r²SCAN predicts that LiSr₃NbO₆ in R3̄c has a strongest infrared line of 182 cm-1, a strongest infrared line's intensity of 2206 km/mol, a total infrared intensity of 10155 km/mol and a highest polar longitudinal frequency of 686 cm-1. r²SCAN+U and HSE06 gives Zn₂MnSbO₆ in P1 a strongest infrared line of 606 cm-1, a strongest infrared line's intensity of 964 km/mol, a total infrared intensity of 7656 km/mol and a highest polar longitudinal frequency of 754 cm-1. r²SCAN predicts that pre-perovskite PbTiO₃ in I4/m has a strongest infrared line of 433 cm-1, a strongest infrared line's intensity of 1480 km/mol, a total infrared intensity of 7034 km/mol and a highest polar longitudinal frequency of 819 cm-1. r²SCAN gives Dy₃GaO₆ in Cmc2₁ a strongest infrared line of 319 cm-1, a strongest infrared line's intensity of 1505 km/mol, a total infrared intensity of 7117 km/mol and a highest polar longitudinal frequency of 687 cm-1. r²SCAN+U and HSE06 predicts that MnSb3(PO4)6 in P1 has a strongest infrared line of 1017 cm-1, a strongest infrared line's intensity of 3104 km/mol, a total infrared intensity of 30980 km/mol and a highest polar longitudinal frequency of 1282 cm-1. r²SCAN+U and HSE06 gives MnAs₂O₆ in P3̄1m a strongest infrared line of 536 cm-1, a strongest infrared line's intensity of 2750 km/mol, a total infrared intensity of 6098 km/mol and a highest polar longitudinal frequency of 778 cm-1. r²SCAN gives ScNiAs in F4̄3m a strongest infrared line of 267 cm-1, a strongest infrared line's intensity of 549 km/mol, a total infrared intensity of 669 km/mol and a highest polar longitudinal frequency of 290 cm-1. r²SCAN predicts that KCa4(BO3)3 in Ama2 has a strongest infrared line of 1275 cm-1, a strongest infrared line's intensity of 2677 km/mol, a total infrared intensity of 12023 km/mol and a highest polar longitudinal frequency of 1376 cm-1. r²SCAN+rVV10 and r²SCAN gives Cd₂Sn₂SbP₃ in C2 a strongest infrared line of 298 cm-1, a strongest infrared line's intensity of 452 km/mol, a total infrared intensity of 2482 km/mol and a highest polar longitudinal frequency of 344 cm-1. r²SCAN gives Ba5Ta4O15 in P-3m1 a strongest infrared line of 183 cm-1, a strongest infrared line's intensity of 7529 km/mol, a total infrared intensity of 27615 km/mol and a highest polar longitudinal frequency of 867 cm-1. r²SCAN+rVV10 and r²SCAN gives In₂SiF₆ in Fmmm a strongest infrared line of 740 cm-1, a strongest infrared line's intensity of 1030 km/mol, a total infrared intensity of 3998 km/mol and a highest polar longitudinal frequency of 822 cm-1. r²SCAN+U and HSE06 predicts that CaNi₂F₆ in P3̄1m has a strongest infrared line of 378 cm-1, a strongest infrared line's intensity of 1096 km/mol, a total infrared intensity of 2040 km/mol and a highest polar longitudinal frequency of 525 cm-1. r²SCAN+U and HSE06 gives Ba₂CrTaO₆ in Fm3̄m a strongest infrared line of 278 cm-1, a strongest infrared line's intensity of 5638 km/mol, a total infrared intensity of 12609 km/mol and a highest polar longitudinal frequency of 701 cm-1. r²SCAN+U and HSE06 predicts that CaV₂O₄ in P2₁/c has a strongest infrared line of 442 cm-1, a strongest infrared line's intensity of 1044 km/mol, a total infrared intensity of 6159 km/mol and a highest polar longitudinal frequency of 728 cm-1. r²SCAN+rVV10 and HSE06 gives Cu₃(SeO₃)₂F₂ in C2/m a strongest infrared line of 749 cm-1, a strongest infrared line's intensity of 1204 km/mol, a total infrared intensity of 5568 km/mol and a highest polar longitudinal frequency of 872 cm-1. r²SCAN+rVV10 and r²SCAN gives Mg₂HgTe₃ in Cc a strongest infrared line of 247 cm-1, a strongest infrared line's intensity of 256 km/mol, a total infrared intensity of 1344 km/mol and a highest polar longitudinal frequency of 280 cm-1. r²SCAN+rVV10 and r²SCAN gives Li₂C₅O₅·2H₂O in C2/c a strongest infrared line of 3250 cm-1, a strongest infrared line's intensity of 5623 km/mol, a total infrared intensity of 19790 km/mol and a highest polar longitudinal frequency of 3568 cm-1. r²SCAN+rVV10 and r²SCAN predicts that SnP₂S₆ in R3 has a strongest infrared line of 562 cm-1, a strongest infrared line's intensity of 1075 km/mol, a total infrared intensity of 3204 km/mol and a highest polar longitudinal frequency of 597 cm-1. r²SCAN+U and HSE06 gives distorted trirutile CrTa₂O₆ a strongest infrared line of 323 cm-1, a strongest infrared line's intensity of 1980 km/mol, a total infrared intensity of 14581 km/mol and a highest polar longitudinal frequency of 880 cm-1. r²SCAN+rVV10 and r²SCAN predicts that Mg₂In₂Se₄S in P3̄m1 has a strongest infrared line of 209 cm-1, a strongest infrared line's intensity of 1205 km/mol, a total infrared intensity of 2845 km/mol and a highest polar longitudinal frequency of 323 cm-1. r²SCAN+U and HSE06 predicts that NiRhNbO₆ in P4₂nm has a strongest infrared line of 522 cm-1, a strongest infrared line's intensity of 4824 km/mol, a total infrared intensity of 21608 km/mol and a highest polar longitudinal frequency of 798 cm-1. r²SCAN predicts that Cs₂PbO₃ in Cmcm has a strongest infrared line of 364 cm-1, a strongest infrared line's intensity of 794 km/mol, a total infrared intensity of 2727 km/mol and a highest polar longitudinal frequency of 602 cm-1. r²SCAN+U and HSE06 gives SrMn(PO₄)₂ in C2/m a strongest infrared line of 897 cm-1, a strongest infrared line's intensity of 3662 km/mol, a total infrared intensity of 12404 km/mol and a highest polar longitudinal frequency of 1194 cm-1. r²SCAN gives La6MgSn2S14 in P3 a strongest infrared line of 231 cm-1, a strongest infrared line's intensity of 2391 km/mol, a total infrared intensity of 11278 km/mol and a highest polar longitudinal frequency of 404 cm-1.